DFT results

CrGeWO6 (P42nm) by r²SCAN+U => ΔE to next VB (same spin) 0.21 eV
Cl6 Cr1 In2 Sn1 (P-1) by r²SCAN+U+rVV10 => ΔE to next VB (same spin) 0.98 eV
Ba2 Co1 O2 Te2 Zn1 (P3m1) by r²SCAN+rVV10 => ΔE to next VB (same spin) 0.09 eV
B2 Ni1 O6 Sr2 (C2/m) by r²SCAN+U => ΔE to next VB (same spin) 0.01 eV
CsBaCoF6 (Imma) by r²SCAN+U => ΔE to next VB (same spin) 0.09 eV
LiMnP (P4/nmm) by DFT (r2SCAN) => ΔE to next VB (same spin) 0.00 eV
Br3 Cl4 Mn2 Tl3 (Immm) by r²SCAN+U+rVV10 => ΔE to next VB (same spin) 0.00 eV
schafarzikite-type MnSb2O4 by r²SCAN+U => ΔE to next VB (same spin) 0.00 eV
NaOsTeO6 (P312) by DFT (r2SCAN) => ΔE to next VB (same spin) 0.15 eV
Br6 Cs2 In1 V1 (Fm-3m) by r²SCAN+U+rVV10 => ΔE to next VB (same spin) 0.60 eV
Cu1 K1 Pu2 S4 (Cmcm) by DFT (r2SCAN) => ΔE to next VB (same spin) 0.02 eV
Ba3Sc2NpO9 (P-3m1) by DFT (r2SCAN) => ΔE to next VB (same spin) 0.24 eV, energy separation between the spin-up and spin-down valence-band maxima 0.23 eV
PbCoPuO6 (P-31c) by r²SCAN+U => ΔE to next VB (same spin) 0.20 eV
Co1 Cu1 O3 (R-3) by r²SCAN+U => ΔE to next VB (same spin) 0.01 eV
I6 Pu1 Rb1 Sn1 (P312) by r²SCAN+rVV10 => ΔE to next VB (same spin) 0.07 eV, energy separation between the spin-up and spin-down valence-band maxima 0.32 eV
Cu1 Eu1 F1 Te1 (P4/nmm) by DFT (r2SCAN) => ΔE to next VB (same spin) 0.00 eV, energy separation between the spin-up and spin-down valence-band maxima 0.88 eV
Ag1 Cl6 Na1 Re1 (P-31c) by r²SCAN+rVV10 => ΔE to next VB (same spin) 0.00 eV
Br6 Cs1 In1 Np1 (P312) by r²SCAN+rVV10 => ΔE to next VB (same spin) 0.01 eV
Cs1 Gd1 Se2 (R-3m) by r²SCAN+rVV10 => ΔE to next VB (same spin) 0.00 eV
Ni2 O6 Te1 Tl2 (C2/m) by r²SCAN+U => ΔE to next VB (same spin) 0.22 eV
Mg3 Mn1 O4 (I4/mmm) by r²SCAN+U => ΔE to next VB (same spin) 0.25 eV
As2 Co1 Cu2 O8 (P-1) by r²SCAN+U => ΔE to next VB (same spin) 0.26 eV
Co2 Ge1 O3 (P-1) by r²SCAN+U => ΔE to next VB (same spin) 0.34 eV
SrMgRu2O8 (P-3m1) by DFT (r2SCAN) => ΔE to next VB (same spin) 0.02 eV